With MEAM (force field), we obtain for NiCu2 (space group P-3m1) (+0.75% uniaxial strain along [11-20]) a frequency of the lowest Γ-point optical mode (negative values denote imaginary frequencies) of 101.3 cm^-1.

With r²SCAN+D3(BJ), we obtain for hexagonal H (space group #194) (at 4 GPa) (remark: doubtful: two programs disagree under rVV10) a frequency of the lowest Γ-point optical mode (negative values denote imaginary frequencies) of -261.8 cm^-1.

Calculations on tetragonal CoPt<sub>3</sub>Ni<sub>4</sub> (space group #123) with DFT-PBEsol yield a frequency of the lowest Γ-point optical mode (negative values denote imaginary frequencies) of 62.19 cm^-1.

Calculations on tetragonal TaPt<sub>3</sub>Zn<sub>2</sub> (space group #123) (lattice fixed to that of VPt<sub>3</sub>Zn<sub>2</sub>) with DFT-HSE06 yield a frequency of the lowest Γ-point optical mode (negative values denote imaginary frequencies) of 65.37 cm^-1.

With rVV10, we obtain for rhombohedral ScI<sub>3</sub> (space group #148) ((0001) in-plane biaxial strain of -1.5%) a frequency of the lowest Γ-point optical mode (negative values denote imaginary frequencies) of 45.50 cm^-1.

Calculations on α-Bi2O3 (space group P21/c) with DFT-r2SCAN yield a frequency of the lowest Γ-point optical mode (negative values denote imaginary frequencies) of 37.72 cm^-1, an average electronic part of the relative permittivity of 5.918 and a long-wavelength refractive index n<sub>∞</sub> averaged over polarisation directions of 2.433. Measurements on it find a refractive index of 2.45 (at 589 nm).

Calculations on rhombohedral Sr<sub>2</sub>AlTaO<sub>6</sub> (space group #148) (lattice fixed to that of Ca<sub>2</sub>AlTaO<sub>6</sub>) with DFT-r2SCAN yield a frequency of the lowest Γ-point optical mode (negative values denote imaginary frequencies) of 39.96 cm^-1, an average electronic part of the relative permittivity of 4.038, a long-wavelength refractive index n<sub>∞</sub> averaged over polarisation directions of 2.010 and a double refraction (n<sub>e</sub> − n<sub>o</sub>) of -0.005.

With DFT-PBEsol, we obtain for MgSO4 (space group I-4) (-0.5% uniaxial strain along [001]) a frequency of the lowest Γ-point optical mode (negative values denote imaginary frequencies) of 81.40 cm^-1.

Calculations on orthorhombic ordered In<sub>0.25</sub>Ga<sub>0.5</sub>Al<sub>0.25</sub>Sb (space group #38) with DFT-PBEsol yield a frequency of the lowest Γ-point optical mode (negative values denote imaginary frequencies) of 31.89 cm^-1.

With EAM (force field), we obtain for tetragonal TiCo<sub>4</sub>Al<sub>3</sub> (space group #139) a frequency of the lowest Γ-point optical mode (negative values denote imaginary frequencies) of 97.30 cm^-1.

Calculations on tetragonal Ga<sub>2</sub>AlBAs<sub>4</sub> (space group #111) with GFN1-xTB (tight binding) yield a frequency of the lowest Γ-point optical mode (negative values denote imaginary frequencies) of 56.04 cm^-1.

Calculations on KrF3 (space group P21/c) (at 1.5 GPa) with rVV10 yield a frequency of the lowest Γ-point optical mode (negative values denote imaginary frequencies) of 39.67 cm^-1.